potassium metagallate (KGaO2) (space group P-3m1)
functional: PET-MAD-S 1.6 (machine-learned potential)
unit cell volume: 48.68 Å³
number of atoms in the cell: 4

Al5NP4 (space group I-4)
functional: GFN1-xTB (tight binding)
unit-cell volume (Z = 2): 388.7 Å³
volume per atom: 19.44 Å³

Cs4CdPb3Br12 (space group Im-3m)
functional: GGA-PBEsol
unit-cell volume: 1542 Å³
number of formula units Z: 2

FrLaZnTe3 (space group Cmcm)
functional: r2SCAN+rVV10
conventional cell volume (24 atoms): 938.4 Å³

RbAgCdSe2 (space group Cmme)
functional: r2SCAN+rVV10
volume of the conventional unit cell (20 atoms): 571.0 Å³

Sr3SnO4 (space group Amm2)
functional: DFT-LDA
cell volume V: 259.5 Å³
number of atoms in the cell: 16

LiAgTi2N2S2 (space group Pmm2)
functional: r2SCANh
cell volume V (8 atoms): 112.4 Å³
volume per atom: 14.05 Å³

Ba2SrWO6 (space group R-3)
functional: r2SCAN meta-GGA
volume of the conventional unit cell (hexagonal axes, 30 atoms): 475.5 Å³

Sr4Mn2NCl9 (space group P-421m)
functional: r2SCAN+U+rVV10
unit-cell volume (Z = 4): 1633 Å³

CsCl-type thallous iodide
functional: r2SCAN+rVV10
cell volume V (2 atoms): 73.34 Å³
volume per atom: 36.67 Å³

Ti3CrN4 (space group Pm-3m)
functional: GGA-PBEsol
volume of the unit cell: 72.80 Å³
number of formula units Z: 1

Mg4NiMn3O8 (space group C222)
functional: r2SCAN+U
conventional cell volume: 318.1 Å³
number of formula units Z: 2
volume per atom: 9.940 Å³